| formula | space group | theory | result |
|---|---|---|---|
| barium cadmium selenide (BaCd3Se4) | P6_3/mmc, no. 194 | hybrid DFT (HSE06) | cell volume 411.4 Å³; number of formula units Z 2 |
| TaAl2 intermetallic | Cmmm, no. 65 | SevenNet-l3i5 (machine-learned potential) | unit-cell volume 195.7 Å³; number of atoms in the cell 12 |